Calculated properties

At the r2SCAN+rVV10 level, Ta3In2Cl9 [C2/m, #12] shows a bulk modulus of 21 GPa.
According to r2SCAN with HSE06 band edges, Mg on Ga's site in GaVO4 [Cmcm] (remark: further charges may be stable) has an unpaired-spin count for q = 0 of 1 and an unpaired-spin count for q = -1 of 0.00.
At the r2SCAN level, IrZr2Sc [Immm, #71] shows a closest Zr–Ir contact distance of 2.73 Å and a closest Sc–Ir contact distance of 2.96 Å.
According to HSE06, the (10-10) surface of Sn3Sr9O2 [P-3m1, #164] (terminated by half a layer of Sr over SrSnO, 2 Sr and SrSn, from the bulk band edges) has a surface ionization potential of 2.3 eV.
According to r2SCAN+rVV10, C28H22N4O2 [P-1, #2] has a me* (DOS) of 8.2 m_e, an effective conduction band density of states (300 K) of 5.8e+20 per cm³, an energy distance from the lowest conduction band to the next of 0.42 eV, an effective hole mass of 4.6 m_e, a m*_DOS,h of 10 m_e and an effective density of states in the valence band at 300 K of 8.2e+20 per cm³.
At the r2SCAN level, the (100) surface of La6BO6N3 [Cmcm] (ending in La6BO6N3 over La6BO6N3) shows a position of filled surface states above the valence band edge of 0.45 eV, an onset of empty surface states below the bulk CB edge of 0.13 eV and a tensile surface stress τ averaged over in-plane directions of -0.1 N/m.
According to MACE-MPA-0 (machine-learned potential), Sn3La6O2 [I4/mmm, #139] has a C44 of 20.95 GPa, a Poisson's ratio from the Hill-averaged bulk and shear moduli of 0.304, an isotropic aggregate VP of 3.603 km/s, a polycrystalline transverse sound velocity of 1.910 km/s and a Debye temperature derived from elastic moduli of 206.2 K.
According to HSE06, Na_Cu-Na_Cu in cuprite (Cu2O) has an Eb for Na_Cu⁰ + Na_Cu⁰ → (Na_Cu-Na_Cu)⁰ (isolated defects minus complex) of 0.08 eV.
According to r2SCAN+D3(BJ), Zr_V in cryolite-type VNa3F6 (1 of 4 replaced) has a total magnetization of the cell of 7 μ_B and a highest spin magnetic moment among all atomic sites of 1.927 μ_B.
At the r2SCAN with HSE06 band edges level, S on O's site in Y4Si2O7S3 [I41/amd] (site 8e at 0 0.25 0.15, in the growth that favours it most) shows a formation energy (charge 0, Fermi level at VBM) of 1.95 eV, a formation energy (charge -1, Fermi level at VBM) of 5.67 eV and a formation energy (charge -2, Fermi level at VBM) of 8.65 eV.
According to r2SCAN, AlCo5Mg2B2 [P4/mbm, #127] has an intensity reflection coefficient at 450 nm of 46 %, an intensity reflection coefficient at 550 nm of 47 %, an intensity reflection coefficient at 633 nm of 50 % and an intensity reflection coefficient at 650 nm of 50 %.
According to r2SCAN with HSE06 band edges, F_O in Tm3B5O12 [Pmna, #53] (4h site at (0, 0.24, 0.93)) has a PL band width W(300 K) for hole capture by the -1 state of 0.94 eV.
According to PET-MAD-S 1.6 (machine-learned potential), In3Au2Sc2 [C2/m, #12] has a bulk modulus of 80 GPa.
At the r2SCAN+rVV10 level, BiIrTh [F-43m, #216] shows a N(EF) with SOC of 0.00 per eV per atom.
At the r2SCAN level, CuAsF6 [C2/m, #12] shows a number of electrons in occupied 3d states per Cu atom of 9.7, a DOS-weighted average of E − E_VBM over occupied Cu 3d states of -0.52 eV, a number of electrons in occupied 4s states per As atom of 0.8, a DOS-weighted average of E − E_VBM over occupied As 4s states of -12.50 eV, a number of electrons in occupied 4p states per As atom of 0.9 and a DOS-weighted average of E − E_VBM over occupied As 4p states of -9.59 eV.
According to r2SCAN, Pt [I4/mmm, #139] has an interband part of Im ε(ω) at a photon energy of 0.5 eV of 173, an interband part of Im ε(ω) at a photon energy of 0.75 eV of 95, an interband part of Im ε(ω) at a photon energy of 1 eV of 66, an interband part of Im ε(ω) at a photon energy of 1.25 eV of 44, an interband part of Im ε(ω) at a photon energy of 1.5 eV of 33 and an interband part of Im ε(ω) at a photon energy of 2 eV of 24.
At the r2SCAN level, Mg6Ag5 [Immm] shows an interband part of Im ε(ω) at a photon energy of 3 eV of 4.4 and an interband part of Im ε(ω) at a photon energy of 5 eV of 2.0.
At the HSE06 level, Ta3PrO9 [P21/m, #11] (remark: 4f levels left out) shows a theoretical electronic band gap of 4.8 eV.
At the r2SCAN with spin–orbit coupling level, mobile electrons in Nb2O3 [C2/c, #15] (remark: The undoped crystal's own electrons and holes change the coefficient by 10 μV/K or more up to 10²¹ per cm³ at 300 K, up to 10²¹ at 600 K and up to 10²¹ at 900 K, and the second set's often at heavier doping and lower temperature too. Those values, of which some even have their sign reversed, hang on the overlap, and on giving electrons and holes the same relaxation time. r2SCAN can close a real gap. HSE06 gives these bands no gap) shows a maximum PF/τ at 600 K of 0.065 ×10¹⁰ W/(m K² s) and a maximum PF/τ at 900 K of 0.29 ×10¹⁰ W/(m K² s).
At the HSE06 with spin–orbit coupling level, ordered In0.5Ga0.5As [I-42d, #122] shows a Seebeck coefficient at zero doping and T = 600 K of -515 uV/K and a Seebeck coefficient at zero doping and T = 900 K of -331 uV/K.
At the r2SCAN level, Mg2Y4C [Cmmm, #65] shows a product of resistivity and electron mean free path along the least favourable axis of 117 ×10⁻¹⁶ Ω m².
According to r2SCAN+rVV10, cubic SmRh(111)/hexagonal WS2(0001) (remark: this method failed a lab check: work of separation) has a work per unit area to separate the interface into two free surfaces of 1.19 J/m².
According to PBEsol+D3(BJ), AgRbSiBr6 [P312, #149] has an E_form of -1.0 eV atom⁻¹.
According to r2SCAN, YAcGeO5 [C2/c] has an electric field gradient Vzz at Y of -20.3 ×10²¹ V/m², an Y-site field-gradient asymmetry parameter of 0.04, an electric field gradient Vzz at Ac of 54.6 ×10²¹ V/m², an Ac-site field-gradient asymmetry parameter of 0.75, an electric field gradient Vzz at Ge of 3.02 ×10²¹ V/m² and a Ge-site field-gradient asymmetry parameter of 0.27.
At the r2SCAN+U level, perovskite CrInO3 shows an rms displacement u_rms of In along [100] at T = 298 K of 0.059 Å, an rms displacement of In along the b axis at 298 K of 0.079 Å, a u_rms,∥c(In, 298 K) of 0.064 Å, an rms displacement u_rms of Cr along [100] at T = 298 K of 0.053 Å, an rms displacement of Cr along the b axis at 298 K of 0.056 Å and a u_rms,∥c(Cr, 298 K) of 0.054 Å.
At the r2SCAN level, Fe4MoTi [F-43m, #216] shows a net magnetic moment μ of 1.6 μB per atom.
According to r2SCAN, CuFeCr4Se4S4 [F-43m] has a mean Cu on-site force constant of 44 N/m, a mean Fe on-site force constant of 170 N/m, a mean Cr on-site force constant of 174 N/m, a mean Se on-site force constant of 140 N/m and a mean S on-site force constant of 143 N/m.
According to r2SCAN, Pt2IrRuLa8 [P2/m, #10] has an E_form of -0.7 eV atom⁻¹.
According to r2SCAN, ScW4B [Cmcm] has a cell volume per atom of 15 Å3/atom.
According to r2SCAN, YRhSb [Pnma] has a D(EF) of 0.45 per eV per atom.
At the DD-RSH-CAM level, Sr_Ag in AuAg3Se2 [I4132, #214] shows a (+1/0) donor level above the valence band of 0.94 eV and a (+1/0) donor level below the conduction band of 0.00 eV.
According to r2SCAN+DMFT at 600 K, InCu2O4 [R-3m, #166] (double counting: following, bands: r2scan, kelvin: 600) (remark: with mostly assumed scattering) has a κe(600 K) from paramagnetic DMFT of 5.0 W/m-K.